Simulation summary

compound	space group	functional	total spin moment per formula unit [μB]
CoOBr2	#71	r2SCAN+U+rVV10	0.00